First-principles data

Formula	Symmetry	Method	Result
Ga7P2Bi4Sb	R3m	DFT (LDA)	unit cell volume (hexagonal axes) 1152 Å³; number of formula units Z 3
AuFeSb4	P2/m	DFT (PBEsol)	unit cell volume 134.6 Å³; number of formula units Z 1; volume per atom 22.43 Å³
Cu3GeO4	I-42m	DFT (r2SCAN)	unit cell volume (Z = 2) 186.5 Å³
Heusler ScPd2Sn	Fm-3m	rev-vdW-DF2	unit cell volume (Z = 4) 286.6 Å³
Ba2AgAs	Fm-3m	DFT (PBEsol)	unit cell volume 496.0 Å³; number of formula units Z 4
HgZnBa4AsP3	P1	SevenNet-0 (machine-learned potential)	unit cell volume 650.9 Å³; number of formula units Z 2
ZnMgO2	R-3m	SevenNet-0 (machine-learned potential)	unit cell volume (hexagonal axes, 12 atoms) 119.1 Å³; volume per atom 9.926 Å³
Fe4Sr4O11	Pmmm	DFT (r2SCAN)	unit cell volume (19 atoms) 226.5 Å³; volume per atom 11.92 Å³
Al3InP4	Amm2	GFN1-xTB (tight binding)	unit cell volume 363.5 Å³; number of formula units Z 2
AgInGa4S4Se4	P-42m	DFT (PBEsol)	unit cell volume 326.9 Å³; number of atoms in the cell 14; volume per atom 23.35 Å³
Zr2Ag	I4/mmm	PET-OMAD-S (machine-learned potential)	unit cell volume 123.3 Å³; number of atoms in the cell 6
Ag5Y	P6/mmm	MACE-MPA-0 (machine-learned potential)	unit cell volume 125.3 Å³; number of atoms in the cell 6; volume per atom 20.89 Å³
Al3GaH12	R-3m	DFT (r2SCAN)	unit cell volume (hexagonal axes) 560.3 Å³; number of formula units Z 3; volume per atom 11.67 Å³
CuPdLa2	P21/m	DFT (r2SCAN)	unit cell volume 203.8 Å³; number of atoms in the cell 8
Ga2NiPt	P4/mmm	AM05	unit cell volume (4 atoms) 52.96 Å³
TaSbO5	P2/m	MACE-MPA-0 (machine-learned potential)	unit cell volume 178.1 Å³; number of atoms in the cell 14; volume per atom 12.72 Å³